Calculated properties

crystal	symmetry	method	electron complexity factor (HSE06)	minimum eigenvalue of the electron effective mass tensor at the HSE06 level [mₑ]	effective mass m* of electrons along the axis of largest mass from the HSE06 hybrid functional [mₑ]	minimum vertical separation between the two lowest conduction bands near the CBM (HSE06) [eV]	assured n-type complexity factor calculated with the HSE06 hybrid functional	assured electron density-of-states effective mass (HSE06) [mₑ]
Sr4As2O	I4/mmm, No. 139	DFT-HSE06	1.2	0.23	0.85	0.62	1.2	0.34